Simulation summary

crystal  space group  method  result
LiLaTi2O6  P4/mmm  DFT (PBEsol)  cell volume V 114.9 Å³; number of formula units Z 1
InGa<sub>3</sub>Al<sub>2</sub>AsSb<sub>5</sub>  P1, triclinic  DFT (PBEsol)  unit cell volume 343.4 Å³; number of atoms in the cell 12
CmO<sub>2</sub>  Fm-3m, cubic  DFT (r2SCAN)  unit cell volume 158.3 Å³; number of atoms in the cell 12
PdIBr  I4<sub>1</sub>, tetragonal  r²SCAN+rVV10  conventional cell volume (24 atoms) 711.8 Å³